crystal; symmetry; functional; result
Si3N; P6_322, hexagonal; r²SCAN+SOC; "unit cell volume (8 atoms) 97.76 Å³; volume per atom 12.22 Å³"
pyrochlore-type indium disilicate; -; OFR2; "unit cell volume 845.0 Å³; number of atoms in the cell 88"
Pb2Sb2O4ICl; Amm2, orthorhombic; MACE-MPA-0 (machine-learned potential); "unit-cell volume 430.6 Å³; number of formula units Z 2"
B8 beryllium selenide; -; r2SCAN meta-GGA; cell volume V (Z = 2) 59.36 Å³